DFT results

Formula; Space group; System; Theory; Remark; Result; measured
amorphous Si49Y30Al21 oxynitride with 18% N; -; -; r²SCAN+rVV10; a learned potential made the glass; "electronic dielectric constant 3.16; static dielectric constant 10.4"; -
isoferroplatinum (FePt3); -; biaxially strained by +0.8% in the (001) plane; PBEsol+DMFT; not the ground state; calculated band gap 0.0 eV; -
Rh4IrPd; P4/mmm; -; r2SCAN; -; "shear modulus 143 GPa; Young's modulus 365 GPa; Poisson ratio 0.28; density 14 g/cm³; hydrostatic bulk modulus 276 GPa; universal anisotropy index 0.24"; -
Tl3Ce3NpS8; R-3m; -; r²SCAN+rVV10; -; "energy above hull 43 meV/atom; cohesive energy 5.00 eV/atom; density 5.73 g/cm³; formation energy with spin-orbit coupling -1.660 eV/atom"; -
Bi2CmO4I; P4/mmm; -; r²SCAN shifted to the HSE06 gap; -; "calculated onset above band gap 1.13 eV; onset of direct absorption at 10 per μm 3.87 eV; direct absorption at 589 nm 0.00 per μm; efficiency of an ideal solar cell 0.5 μm thick by direct absorption 2.1 %"; -
Li2ThCl6; P-31m; -; HSE06; -; "highest vibration at Γ, without the longitudinal shift, in HSE06 296 cm⁻¹; strength of the strongest infrared line in HSE06 1601 km/mol per formula unit; strength per volume of all the infrared lines in HSE06 13.05 km/mol per Å³; share of the strongest infrared line in the strength of all, in HSE06 55 %; frequency of the strongest infrared line in HSE06 165 cm⁻¹"; -
TiMo2VS8; P3m1; Se-on-S substitution (Se_S) (site 2 of 8), 1-in-24 replacement; rVV10; -; substitution energy 0.6 eV; -
Pd2Ag5Au5; C2/m; -; r2SCAN; -; "interband ε2 (3 eV) 7.6; interband ε2 (5 eV) 4.5"; -
AlTeBr; C2/m; -; r²SCAN+rVV10; -; "energy above hull 17 meV/atom; cohesive energy 3.43 eV/atom; density 3.91 g/cm³; formation energy with spin-orbit coupling -0.845 eV/atom"; -
Li2Mn3TeO8; C2/c; -; r²SCAN+U; -; "electron density of states mass 5.5 m_e; effective density of conduction states at 300 K 3.2e+20 per cm³; distance to the next conduction band of its spin 0.13 eV; hole mass 6.6 m_e; hole density of states mass 11 m_e; effective density of valence states at 300 K 9.5e+20 per cm³"; -
perovskite CaPdH3; -; -; r2SCAN; -; "interband ε2 (3 eV) 3.9; interband ε2 (5 eV) 5.2"; -
MgZn2SeTe2; P3m1; -; PBEsol; -; elastic Debye temperature 217.7 K; -
SrRuF6(1 -1 0) surface; P-1; top layer F, then F and F, from the bulk band edges; r2SCAN; -; surface ionization energy 7.1 eV; -
InAg3Sb; Pmmn; -; r2SCAN; -; formation energy 0.0 eV per atom; -
InAs/In0.8125Al0.1875As on InP(001); -; -; HSE06 with spin–orbit coupling; -; "electron barrier from the first layer into the second 0.272 eV; hole barrier from the first layer into the second 0.161 eV; calculated first layer's gap 0.319 eV; calculated second layer's gap 0.751 eV"; -
cubic La2Hf2O7(110) with a tetragonal ZnSnP2(110) overlayer; -; -; r²SCAN+rVV10 with HSE06 band edges; -; "valence offset (film less substrate) 2.66 eV; conduction offset (film less substrate) -1.53 eV"; -
Pd5Au2Al; I4/mmm; neutral vacant Pd site (Vac_Pd) (next to 4 Al and 8 Pd), 32-atom cell, chemical potentials of the pure elements; GAM; -; formation energy 1.1 eV; -
Pt4Cd; R-3m; -; PET-OMAD-S (machine-learned potential); -; lowest optical phonon at the zone centre (negative if imaginary) 37.81 cm⁻¹; -
VPd3; P63/mmc; -; HSE06; doubtful: the cells may be in different spin or electronic states, so their differences needn't come from the stated change; "density of states within about 0.2 eV of the Fermi level 0.502 states/eV per atom; spin polarisation near the Fermi level 51.48 %; largest spin moment on one atom 2.088 μB"; -
KAl(SO4)2; C2/m; -; r²SCAN shifted to the HSE06 gap; -; "refractive index at 589 nm (along a) 1.55; refractive index at 589 nm (along b) 1.55; refractive index at 589 nm (perpendicular to the ab plane) 1.57"; KAl(SO4)2 (P321): refractive index 1.545 (single crystal, at 589 nm, in the basal plane)
Pm-3m VRh3(100) on Pna21 MgGeN2(010); -; -; r²SCAN+rVV10; -; "shortest distance across 1.81 Å; interface dipole 1.24 eV"; -
BaZnBe2(BO3)2F2; P-3; -; r2SCAN; -; formation energy -2.9 eV per atom; -
NbWGeC3; P3m1; -; HISS+SOC; -; volume 13 Å³ per atom; -
MgLuAlO4; R3m; -; PBEsol; -; volume 11 Å³ per atom; -
KBS2; R-3c; -; r2SCAN; -; static dielectric constant 6; -
TiSnO4; I41md; -; r2SCAN; signs depend on the cell's orientation; "piezoelectric strain coefficient (d15) 4.7 pC/N; piezoelectric strain coefficient (d31) 0.6 pC/N; piezoelectric strain coefficient (d33) -0.1 pC/N"; -
Pt3Si(1 0 0) surface; Pnma; 8.3 Å thick; HSEsol; -; work function 5.1 eV; -
TaPd3Zn2; P4/mmm; -; r2SCAN; -; "reflectance (450 nm) 48 %; reflectance (550 nm) 57 %; reflectance (633 nm) 61 %; reflectance (650 nm) 62 %"; -
KAuPuSe3; Cmcm; -; r²SCAN+rVV10; -; distance to the next valence band of its spin 0.15 eV; -
Na2CaPuO4; P2/m; -; r²SCAN+U; -; volume 14 Å³ per atom; -
Pd3Sn/AlP(110) Schottky contact; -; -; r2SCAN; -; interface energy 0.51 J/m²; -
α-BeBr2; -; -; OFR2; -; calculated least direct gap 5.64 eV; -